| Crystal | Space group | System | Theory | Magnetic moment (q = 0) [Bohr magnetons] | Magnetic moment (q = -2) [Bohr magnetons] |
|---|---|---|---|---|---|
| monoclinic ZrO2 | P21/c | Al on Zr's site next to Al on Zr's site | HSE06 | 0 | 0 |